Computed values

As measured, KF (Fm-3m) has a linear thermal expansion coefficient of 31.4 10⁻⁶/K (cubic), a Grüneisen parameter of 1.45 (298 K, thermal expansion), a heat capacity of 49.04 J/(mol K) (298 K) and a standard entropy of 66.6 J/(mol K) (298 K). PBEsol gives rock salt KF an orientation-averaged linear thermal expansion coefficient αL(300 K) of 33.40 ppm/K, a Gruneisen gamma at 300 K of 1.619, a constant-pressure heat capacity (Cp) at 300 K of 49.52 J/(mol K) and an entropy (298.15 K) of 66.64 J/(mol K).
PBEsol, quasi-harmonic to first order, at constant pressure, with the electrons' part, if any predicts that ordered Hf0.4Zr0.6Si [Cmcm] has a Cp at 300 K (PBEsol) of 44.6 J/(mol K).
Experiment gives NaF (Fm-3m) at ambient pressure a Grüneisen parameter of 1.51 (298 K), a heat capacity of 46.85 J/(mol K) (298 K) and a standard entropy of 51.21 J/(mol K) (298 K). Experiment gives NaF (NaCl type, Fm-3m) at ambient pressure a linear thermal expansion coefficient of 36 10⁻⁶/K. PBEsol gives rock salt NaF (at a pressure of 4.5 GPa) an orientation-averaged linear thermal expansion coefficient αL(300 K) of 21.66 ppm/K, a Gruneisen gamma at 300 K of 1.430, a constant-pressure heat capacity (Cp) at 300 K of 45.22 J/(mol K) and an entropy (298.15 K) of 46.24 J/(mol K).
Measurements on C (graphite, P63/mmc) find a standard entropy of 5.74 J/(mol K) (298 K). PBEsol gives lonsdaleite (C) an entropy (298.15 K) of 2.428 J/(mol K).
PBEsol, quasi-harmonic to first order, at constant pressure, with the electrons' part, if any gives YRu2B2 [I4/mmm] a Cp at 300 K (PBEsol) of 103.5 J/(mol K).
PBEsol, harmonic gives BaIn4 [I4/mmm] (element: Ba) a ratio of upper to lower edge frequency of the lowest phonon band gap (PBEsol, 1 if no gap) of 1.2, a ZPE (PBEsol) of 16.4 meV per atom, a vibrational contribution to the entropy at T = 298 K from DFT-PBEsol of 248.5 J/(mol K), a constant-volume heat capacity at 298 K (PBEsol, harmonic approximation) of 122.5 J/(mol K) and a PBEsol barium phonon band center of 64 cm⁻¹.
PBEsol, quasi-harmonic to first order, at constant pressure, with the electrons' part, if any gives YBe4Al4P8 [P-3m1] a Cp at 300 K (PBEsol) of 348 J/(mol K).
PBEsol gives TiNbC2 [P4/mmm] an entropy (298.15 K) of 58.40 J/(mol K).
PET-OMAD-S (machine-learned potential) gives rock salt SrTe [Fm-3m] an orientation-averaged linear thermal expansion coefficient αL(300 K) of 14.00 ppm/K, a Gruneisen gamma at 300 K of 1.228, a constant-pressure heat capacity (Cp) at 300 K of 49.70 J/(mol K) and an entropy (298.15 K) of 92.10 J/(mol K).
PET-OMAD-S (machine-learned potential) gives CsCl-type ScPt an orientation-averaged linear thermal expansion coefficient αL(300 K) of 14.96 ppm/K, a Gruneisen gamma at 300 K of 2.688, a constant-pressure heat capacity (Cp) at 300 K of 49.46 J/(mol K) and an entropy (298.15 K) of 85.44 J/(mol K).
r2SCAN, harmonic, at constant volume gives Ba2PdRhN2 [Pmmm] a molar heat capacity at constant volume at 298 K (harmonic, r²SCAN) of 129.0 J/(mol K).
PET-OMAD-S (machine-learned potential) gives ordered BaTe0.25S0.75 [Pm-3m] an orientation-averaged linear thermal expansion coefficient αL(300 K) of 15.76 ppm/K, a Gruneisen gamma at 300 K of 1.635, a constant-pressure heat capacity (Cp) at 300 K of 49.76 J/(mol K) and an entropy (298.15 K) of 88.82 J/(mol K).